First-principles data

Co₃Ge₂Te₂ (space group No. 166) by PBEsol (remark: another spin order may be lower) → total spin moment per formula unit 0.54 μB
Sr3CrN3 (space group P63/m) by r2SCAN → magnetic moment 0.00 μB/formula unit
LiSi₂N₃ (space group No. 9) by r2SCAN → magnetic moment 0.00 μB per formula unit
NaMn2CrF8 (space group Cmmm) by r2SCAN+U → total spin moment 13.00 μB per formula unit
alpha1-Cr₂P₂O₇ by r2SCAN+U → magnetic moment 0.00 μB/formula unit
SrY2Si3O10 (space group P-1) by r2SCAN → magnetic moment 0.00 μB/formula unit
La₃PdZn₃ (space group No. 44) by r2SCAN → total spin moment per formula unit 0.20 μB
CoNi₃Cu₈ (space group No. 221) by PBEsol (remark: another spin order may be lower) → total spin moment 1.25 μB per formula unit
Co₁₂Ag₃Pd (space group No. 187) by PBEsol (remark: another spin order may be lower) → magnetic moment 19.51 μB/formula unit
A15 Nb₃Os by PBEsol → magnetic moment 0.00 μB per formula unit
PrIO₅ (space group No. 15) by r2SCAN (remark: 4f moments left out) → net moment 0.00 μB/formula unit
LiBa₂ScSi₂ (space group No. 115) by r2SCAN+rVV10 → total spin moment 0.00 μB/formula unit
RbAg₃TeSe (space group No. 12) by r2SCAN+rVV10 → net moment per formula unit 0.00 μB
Ag3AlGe2 (space group Imma) by r2SCAN → magnetic moment per formula unit 0.00 μB
Ti₂RuRhCo₂Al₂ (space group No. 115) by PBEsol+SOC → net magnetic moment 0.26 μB/formula unit
ZrMoRu₂As₂ (space group No. 11) by r2SCAN (remark: the magnetic order is undecided) → magnetic moment per formula unit 0.00 μB